DFT results

La1 O4 Y1 (Cm) by r2SCAN meta-GGA => refractive indices for light polarised (along b) 1.970, refractive indices for light polarised (at θ = 36° from z and φ = 0° from x) 1.978, refractive indices for light polarised (at θ = 54° from z and φ = 180° from x) 2.077
Mg4SSe3 (Pm-3m) by r2SCAN meta-GGA => lattice constant a 5.400 Å, density 3.861 g/cm³, mean distance to the nearest neighbour 2.700 Å, shortest distance from Mg to its first shell of neighbours 2.700 Å, longest distance from Mg to its first shell of neighbours 2.700 Å
Ga4PSb3 (R3m) by BEEF-vdW => density of states within about 0.4 eV of the Fermi level 0.056 states/eV per atom
Al1 B1 Cu2 S4 (I-4), F dopant on a S site, in the growth that favours it most by r2SCAN with HSE06 band edges => formation energy with Fermi level at valence band top (charge +1) 0.70 eV, formation energy with Fermi level at valence band top (charge -1) 4.91 eV, formation energy with Fermi level at valence band top (charge -2) 8.19 eV, formation energy with Fermi level at valence band top (charge -3) 11.40 eV
RbLi2SnF8 (P-1) by r2SCAN meta-GGA => energy above hull 56 meV/atom, cohesive energy 3.91 eV/atom, density 3.51 g/cm³, formation energy with spin-orbit coupling -2.721 eV/atom
In1 Na2 Pb1 (F-43m) by r2SCAN+rVV10 => theoretical band gap 0.0 eV
amorphous Al2Ca2O5 on GaN by r2SCAN meta-GGA (remark: a learned potential made the glass) => insulator density 2.77 g/cm³, insulator's optical permittivity 2.78
TaRuAs (F-43m), Te on As's site by HSE06 hybrid DFT => transition level above valence band (+1/0) 1.33 eV, transition level below conduction band (+1/0) 0.00 eV
InCmS3 (Pmc21) by r2SCAN meta-GGA => energy of formation -1.5 eV per atom
Cr1 Mn1 O6 V1 (Pc) by r2SCAN+U => largest atomic moment 2.52 μB, magnetisation 0.00 T
La2 O5 Sn2 (Cmme) by r2SCAN+rVV10 => volume 20 Å³ per atom
Al4 As3 Ga1 P2 (I-4m2) by r2SCAN meta-GGA => transverse speed of sound in a polycrystal 3.723 km/s, elastic Debye temperature 440.2 K
Si1 Te4 Zn2 (I-4) by the study of doping limits (r2SCAN+rVV10, against HSE06's band edges) => p-type doping limit above the valence-band top 0.04 eV, n-type doping limit below the conduction-band bottom 0.50 eV
Ag1 Ca1 Cu1 Ge2 (I-4m2) by r2SCAN meta-GGA => shear modulus 36.5 GPa, Young's modulus 95.0 GPa, Poisson ratio 0.30, density 6.28 g/cm³, hydrostatic bulk modulus 79.0 GPa, universal anisotropy index 0.30
O9 Ta2 Zn4 (P-3c1) by HSE06 hybrid DFT => energy of formation -2.2 eV per atom
Pt1 S1 Sn1 Te3 (P3m1), +1% uniaxial strain along [11-20] by rVV10 => volume 27 Å³ per atom